Ruddlesden–Popper Ca3Mn2O7 [Cmc2_1], at a temperature of 300 K | r2SCAN+U | lattice thermal conductivity along the a axis within a single 100 nm grain 2.8 W/mK | b-axis lattice thermal conductivity of a single 100 nm grain 3.5 W/mK | phonon thermal conductivity in the c direction inside one 100 nm grain 3.7 W/mK
Ca1 La2 Te4 [P2/m], at a temperature of 600 K | r2SCAN+rVV10 | lattice thermal conductivity along the a axis within a single 100 nm grain 0.74 W/mK | b-axis lattice thermal conductivity of a single 100 nm grain 1.2 W/mK | phonon thermal conductivity in the c direction inside one 100 nm grain 0.93 W/mK